formula	space group	theory	result
cubic MnCo2Ge	No. 225	r2SCAN	unit cell volume 183.8 Å³; number of atoms in the cell 16
orthorhombic Ca2AgMg	No. 38	PBEsol	unit cell volume 229.2 Å³; number of atoms in the cell 8; volume per atom 28.64 Å³
monoclinic Ca2Zn3CdGa2Al2	No. 5	r2SCAN	unit cell volume 395.4 Å³; number of atoms in the cell 20
orthorhombic MgZr3	No. 69	MACE-MPA-0 (machine-learned potential)	unit cell volume (Z = 4) 357.7 Å³
monoclinic CuAu3Sb8	No. 12	PBEsol	unit cell volume 599.6 Å³; number of formula units Z 2; volume per atom 24.99 Å³
rhombohedral SiB3N4	No. 166	r2SCAN	unit cell volume (hexagonal axes, 48 atoms) 482.4 Å³
cubic Rh2CuAl	No. 225	PET-MAD-S 1.6 (machine-learned potential)	unit cell volume 207.6 Å³; number of atoms in the cell 16; volume per atom 12.97 Å³
rhombohedral Al5P2As2Sb	No. 160	r2SCAN+SOC	unit cell volume (hexagonal axes) 693.3 Å³; number of atoms in the cell 30
hexagonal Zn2In2O5	No. 194	SevenNet-l3i5 (machine-learned potential)	unit cell volume 242.5 Å³; number of atoms in the cell 18
orthorhombic VRuNb2O8	No. 71	MACE-MPA-0 (machine-learned potential)	unit cell volume (24 atoms) 277.0 Å³; volume per atom 11.54 Å³
wurtzite indium(III) arsenide	No. 186	PBE	unit cell volume 118.4 Å³; number of formula units Z 2; volume per atom 29.60 Å³
Hf2CuSi3	Imma	r2SCAN	unit cell volume (48 atoms) 751.7 Å³; volume per atom 15.66 Å³